* Tl3LuIn2Se6 (C2/m): r2SCAN+rVV10 calculated density 7.62 g cm⁻³, E_hull (compound itself excluded from the hull) 35 meV per atom, cohesive energy Ec 3.69 eV atom⁻¹
* Ba2ScPuO6 (P-1): r²SCAN magnetic moment 0.00 μB/atom
* Sn3Si7 (I-4m2), uniaxially strained by +3% along [110], zero transverse strain: r²SCAN (remark: without LO-TO splitting) highest Γ-point phonon frequency 447 cm^-1
* V2MoRh (Cmcm): r²SCAN magnetic moment 0.23 μB/atom
* Mg4TiN4 (P-1), C at the N position, Wyckoff 2i, x = 0.49, y = 0.81, z = 0.89, growth conditions giving the defect its lowest formation energy: r2SCAN with HSE06 band edges formation energy (EF = Eg/2) 2.17 eV
* Tl3VO4 (P6_3), (10-10)-oriented surface: r2SCAN+rVV10 γ_surf 0.26 J/m^2
* Ba4TeS3 (Cmmm): r2SCAN+rVV10 Ba–S nearest-neighbor distance 3.18 Å, Ba–Te nearest-neighbor distance 3.37 Å
* GeSiO4 (Cmmm), biaxially strained by +1.6% in the (010) plane, cell otherwise fixed: WC strain energy 10.32 meV per atom, average in-plane normal stress (+ tensile, − compressive) 11.88 GPa
* Fe6Co2Pd3Ni (P4mm): r²SCAN density of electronic states g(E) within roughly 0.4 eV on either side of the Fermi level 0.609 states/eV per atom, degree of spin polarisation around EF -59.40 %, largest local spin magnetic moment μ_spin 3.175 μ_B
* Sr2IBr3 (P-4m2): r²SCAN calculated density 4.133 g cm⁻³, mean distance to the closest neighbouring atom 3.266 Å, cell length a 5.358 Å, lattice parameter c 7.584 Å, average of the 8 shortest interatomic distances from the Sr site 3.283 Å
* CaZnSi2N4 (I-4): GGA-PBEsol theoretical minimum direct band gap 3.097 eV
* OsTe2Cl12 (P-1): r2SCAN+rVV10 average QTAIM charge of Os 1.54 e, average QTAIM charge of Te 1.86 e, average QTAIM charge of Cl -0.44 e
* Ti2CrPtN (P4/mmm): r²SCAN magnetic moment 0.00 μB/atom
* CrTa2O5N (Pmn2_1): r2SCAN+U b-axis hole effective mass 3.7 m₀, hole effective mass along the a axis 4.8 m₀, c-axis hole mass mh,c 40 m₀
* ScAgSe2 (P2_12_12_1), (100)-oriented surface, t_film = 4.0 Å: GGA-PBEsol surface electron affinity χ 4.06 eV
* PbSnS2 (Pmc2_1): r2SCAN+rVV10 exfoliation energy per unit area 34.6 meV/Å², exfoliation energy per atom 153 meV per atom, work function difference ΔΦ between the two faces of the monolayer 0.86 eV, out-of-plane distance between a layer's outermost nuclei 2.92 Å
* Ti6PtAu (Pm-3), Zn at the Au position, 1 in every 4 substituted: SG4 density of electronic states g(E) within roughly 0.4 eV on either side of the Fermi level 1.202 states/eV per atom
* C12H12AgK5N2O22S4 (P-1): r2SCAN+rVV10 density of states effective mass for electrons 9.5 m₀, effective DOS Nc (T = 300 K) 7.4e+20 per cm³, energy difference between the first and second conduction bands 0.06 eV, mh 27 m₀, valence band DOS mass 13 m₀, 300 K effective density of valence-band states NV 1.2e+21 per cm³
* Ag(110) [Fm-3m]/InVO4(001) [Cmcm] interface, fit 2: r2SCAN+rVV10 with HSE06 band edges (remark: this method failed a lab check: a barrier's change between two metals on one substrate) Ec − EF at the interface 2.25 eV, EF − Ev at the interface 2.39 eV
* Fr2YInCl6 (Fm-3m): r2SCAN+rVV10 mean atomic volume 35.3 Å³/atom
* Rb2BaSrSb2 (P-4m2): GGA-PBEsol lowest zone-center optical phonon frequency (negative if imaginary) 49.45 cm^-1
* BaNd2Mo4O16 (C2/c): HSE (remark: 4f levels left out) theoretical Eg^dir 4.85 eV
* Tb2OSeF2 (P6_3/m), T/K = 600: r²SCAN v_median of heat carriers along the axis of smallest κ 1.9 km s⁻¹, median relaxation time τ of the heat carriers in the most thermally resistive direction 12 ps
* MoRu4Al3 (Fmmm): r²SCAN cell length a 6.021 Å, cell parameter along the b axis 6.022 Å, lattice parameter c 12.06 Å, calculated density 8.830 g cm⁻³, mean distance to the closest neighbouring atom 2.595 Å